Simulation summary

Crystal	Functional	Valence band offset ΔE_v (positive if lower in the substrate) [eV]	Conduction band offset ΔE_c (positive if lower in the substrate) [eV]
MgAl2O4(100) (Fd-3m) with a BaSnO3(100) (Pm-3m) overlayer	r2SCAN+rVV10 with HSE06 band edges	1.15	-3.53